DFT results

r2SCAN meta-GGA predicts that GaO in Imm2 has a S_vib at 50 K of 3.0 J/(mol K), a S_vib at 100 K of 11.0 J/(mol K), a S_vib at 200 K of 28.0 J/(mol K), a S_vib at 298 K of 42.0 J/(mol K), a S_vib at 600 K of 72.2 J/(mol K) and a S_vib at 1000 K of 96.6 J/(mol K). r2SCAN meta-GGA gives Mn2VSe4 in C2/m a S_vib at 50 K of 26.6 J/(mol K), a S_vib at 100 K of 88.2 J/(mol K), a S_vib at 200 K of 186.9 J/(mol K), a S_vib at 298 K of 251.3 J/(mol K), a S_vib at 600 K of 371.0 J/(mol K) and a S_vib at 1000 K of 459.2 J/(mol K). r2SCAN meta-GGA gives Ba3Si4 in P42/mnm a S_vib at 50 K of 39.9 J/(mol K), a S_vib at 100 K of 102.2 J/(mol K), a S_vib at 200 K of 194.6 J/(mol K), a S_vib at 298 K of 257.6 J/(mol K), a S_vib at 600 K of 374.5 J/(mol K) and a S_vib at 1000 K of 462.7 J/(mol K). r2SCAN+rVV10 predicts that Ba2SiTe2S2 in P21/m has a S_vib at 50 K of 49.0 J/(mol K), a S_vib at 100 K of 116.2 J/(mol K), a S_vib at 200 K of 210.0 J/(mol K), a S_vib at 298 K of 272.3 J/(mol K), a S_vib at 600 K of 389.2 J/(mol K) and a S_vib at 1000 K of 476.7 J/(mol K). r2SCAN meta-GGA gives SrY2S4 in Pnma a S_vib at 50 K of 19.6 J/(mol K), a S_vib at 100 K of 68.6 J/(mol K), a S_vib at 200 K of 157.5 J/(mol K), a S_vib at 298 K of 219.8 J/(mol K), a S_vib at 600 K of 336.7 J/(mol K) and a S_vib at 1000 K of 424.9 J/(mol K). r2SCAN meta-GGA gives BiInIrO6 in P-31c a S_vib at 50 K of 25.2 J/(mol K), a S_vib at 100 K of 67.5 J/(mol K), a S_vib at 200 K of 145.8 J/(mol K), a S_vib at 298 K of 210.6 J/(mol K), a S_vib at 600 K of 348.3 J/(mol K) and a S_vib at 1000 K of 458.1 J/(mol K). r2SCAN meta-GGA predicts that BaAl2O(BO3)2 in R32 has a S_vib at 50 K of 23 J/(mol K), a S_vib at 100 K of 66 J/(mol K), a S_vib at 200 K of 145 J/(mol K), a S_vib at 298 K of 212 J/(mol K), a S_vib at 600 K of 367 J/(mol K) and a S_vib at 1000 K of 503 J/(mol K). r2SCAN+U predicts that BiCrWO6 in P42nm has a S_vib at 50 K of 15.3 J/(mol K), a S_vib at 100 K of 49.5 J/(mol K), a S_vib at 200 K of 122.4 J/(mol K), a S_vib at 298 K of 184.5 J/(mol K), a S_vib at 600 K of 319.5 J/(mol K) and a S_vib at 1000 K of 429.3 J/(mol K). r2SCAN meta-GGA predicts that Sr3Al3NbSi2O14 in P321 has a S_vib at 50 K of 25 J/(mol K), a S_vib at 100 K of 101 J/(mol K), a S_vib at 200 K of 262 J/(mol K), a S_vib at 298 K of 405 J/(mol K), a S_vib at 600 K of 727 J/(mol K) and a S_vib at 1000 K of 998 J/(mol K). r2SCAN meta-GGA gives Ca3MoO6 in P21/c a S_vib at 50 K of 11 J/(mol K), a S_vib at 100 K of 48 J/(mol K), a S_vib at 200 K of 131 J/(mol K), a S_vib at 298 K of 203 J/(mol K), a S_vib at 600 K of 355 J/(mol K) and a S_vib at 1000 K of 477 J/(mol K). r2SCAN meta-GGA gives D022 HfGa3 in I4/mmm a S_vib at 50 K of 15.6 J/(mol K), a S_vib at 100 K of 52.4 J/(mol K), a S_vib at 200 K of 109.6 J/(mol K), a S_vib at 298 K of 146.8 J/(mol K), a S_vib at 600 K of 215.2 J/(mol K) and a S_vib at 1000 K of 265.6 J/(mol K). r2SCAN meta-GGA predicts that YAgSe2 in P-421m has a S_vib at 50 K of 28.0 J/(mol K), a S_vib at 100 K of 70.8 J/(mol K), a S_vib at 200 K of 130.8 J/(mol K), a S_vib at 298 K of 168.4 J/(mol K), a S_vib at 600 K of 237.2 J/(mol K) and a S_vib at 1000 K of 288.0 J/(mol K).